## YbMo2Al4 (I4/mmm)
r2SCAN results
ε2^inter(0.5 eV): 49
ε2^inter(0.75 eV): 45
ε2^inter(1 eV): 30
ε2^inter(1.25 eV): 22
ε2^inter(1.5 eV): 23
ε2^inter(2 eV): 18

## YPt6Zn (P4/mmm)
r2SCAN results
ε2^inter(3 eV): 16
ε2^inter(5 eV): 8.4

## NiPd2Pt2 (R-3m)
r2SCAN results
ε2^inter(0.5 eV): 95
ε2^inter(0.75 eV): 75
ε2^inter(1 eV): 52
ε2^inter(1.25 eV): 38
ε2^inter(1.5 eV): 29
ε2^inter(2 eV): 20

## ScSn5 (Cmmm)
r2SCAN results
ε2^inter(3 eV): 15
ε2^inter(5 eV): 4.0

## rock-salt indium phosphide
r2SCAN results
ε2^inter(0.5 eV): 4.1
ε2^inter(0.75 eV): 0.99
ε2^inter(1 eV): 0.34
ε2^inter(1.25 eV): 0.13
ε2^inter(1.5 eV): 0.12
ε2^inter(2 eV): 6.8

## CaAg3Zn2 (Cmcm)
r2SCAN results
ε2^inter(0.5 eV): 74
ε2^inter(0.75 eV): 43
ε2^inter(1 eV): 40
ε2^inter(1.25 eV): 34
ε2^inter(1.5 eV): 23
ε2^inter(2 eV): 14

## Y2RhAs2 (P63/mmc)
r2SCAN results
ε2^inter(3 eV): 9.3
ε2^inter(5 eV): 8.8

## fcc thulium
r2SCAN results
ε2^inter(0.5 eV): 32
ε2^inter(0.75 eV): 29
ε2^inter(1 eV): 24
ε2^inter(1.25 eV): 24
ε2^inter(1.5 eV): 21
ε2^inter(2 eV): 15